First-principles data

According to PET-OMat-S (machine-learned potential), rhombohedral ZrInSeS (R3m, No. 160) has a volume of the unit cell (hexagonal axes) of 293.3 Å³ and a number of formula units Z of 3.
At the DFT (PBEsol) level, MoMn2Al (Fm-3m) shows a cell volume (Z = 4) of 197.6 Å³ and a volume per atom of 12.35 Å³.
According to hybrid DFT (HSE06), CsBaSb (P4/nmm) has a cell volume of 320.8 Å³ and a number of atoms in the cell of 6.
At the PET-OMat-S (machine-learned potential) level, rhombohedral AgRu (R-3m, No. 166) shows a unit cell volume (hexagonal axes) of 93.19 Å³ and a number of formula units Z of 3.
At the MACE-MPA-0 (machine-learned potential) level, tetragonal Pb2SnSe2Te (I4/mmm, No. 139) shows a cell volume of 372.2 Å³, a number of atoms in the cell of 12 and a volume per atom of 31.02 Å³.
According to DFT (PBEsol), tetragonal CsRb2ReO4 (I-4, No. 82) has a volume of the conventional unit cell (16 atoms) of 345.3 Å³ and a volume per atom of 21.58 Å³.
At the r²SCAN+U level, ErCu3O2(SeO3)2Cl (Pmmn) shows a volume of the unit cell (Z = 2) of 411.3 Å³.
At the hybrid DFT (HSE06) level, monoclinic Ba2ZnV2O8 (P21/c, No. 14) shows a conventional cell volume (52 atoms) of 798.7 Å³ and a volume per atom of 15.36 Å³.